Calculated properties

Compound, Space group, Functional, Remark, Result
ZnPb₄F₁₀, I4/mmm, r2SCAN, -, volume of the unit cell (Z = 2) 453.3 Å³; volume per atom 15.11 Å³
Sr2HfZrO6, P4/mmm, MACE-MPA-0 (machine-learned potential), -, cell volume 144.9 Å³; number of atoms in the cell 10; volume per atom 14.49 Å³
MgHgSe2, P-4m2, r2SCAN+SOC, -, cell volume V 111.0 Å³; number of formula units Z 1
Sn₂LiAs₂, R-3m, r2SCAN0, -, "unit cell volume (hexagonal axes, Z = 3) 354.4 Å³; volume per atom 23.63 Å³"
ZnCd₂SeTe₂, I-4m2, r2SCAN, -, unit cell volume (12 atoms) 369.6 Å³
AlInScN₃, P3m1, SevenNet-0 (machine-learned potential), -, volume of the unit cell (6 atoms) 66.50 Å³; volume per atom 11.08 Å³
"cubic cobalt(II,III) oxide", -, PBE, not the ground state, conventional cell volume (56 atoms) 535.5 Å³
AlIn₆BN₂P₆, Imm2, PET-OMAD-S (machine-learned potential), -, cell volume V (32 atoms) 644.6 Å³
sodium octafluoroprotactinate(V), I4/mmm, r2SCAN, -, cell volume V 318.2 Å³; number of atoms in the cell 24; volume per atom 13.26 Å³
NiPd4Se, Cmmm, PBEsol, -, volume of the unit cell 361.7 Å³; number of formula units Z 4
V₃GaNiSe₈, R3m, r2SCAN, -, "volume of the unit cell (hexagonal axes, Z = 3) 810.0 Å³"
ScDyTe, P4/nmm, r2SCAN, -, unit cell volume 150.2 Å³; number of formula units Z 2; volume per atom 25.04 Å³
ScTaZr6, P-6m2, PET-OMat-S (machine-learned potential), -, conventional cell volume 181.1 Å³; number of atoms in the cell 8
CdI2-type magnesium bromide, P-3m1, r2SCAN+rVV10, -, cell volume V 79.35 Å³; number of atoms in the cell 3
ZrPa₁₅N₁₆, Im-3m, r2SCAN, -, unit-cell volume 954.9 Å³; number of atoms in the cell 64
Cu₄YSi₃, P4/mmm, r2SCAN, -, cell volume 119.0 Å³; number of formula units Z 1; volume per atom 14.87 Å³
In₂AgIr, Pmmm, SOGGA, -, unit-cell volume (Z = 1) 70.52 Å³
YPt2Sn2, P21/m, r2SCAN, -, cell volume (10 atoms) 218.8 Å³
hcp tantalum, -, EAM (force field), doubtful: it relaxed to a cell whose proportions differ from the given one's by over 8%, conventional cell volume 35.49 Å³; number of atoms in the cell 2; volume per atom 17.74 Å³
HgKBr₃, Pm-3m, vdW-DF3-opt2, -, cell volume V 170.0 Å³; number of atoms in the cell 5
TiHfPb₂O₆, R3m, rSCAN, -, unit cell volume (hexagonal axes) 394.8 Å³; number of formula units Z 3
hcp Y, P63/mmc, PBEsol, -, unit cell volume 62.53 Å³; number of atoms in the cell 2
ZrSn₃O, Pm-3m, rMS-RPBEl, -, cell volume (Z = 1) 102.0 Å³; volume per atom 20.40 Å³
In₅B₂Sb₇, R3m, PBE, -, unit cell volume (hexagonal axes) 1310 Å³; number of formula units Z 3; volume per atom 31.20 Å³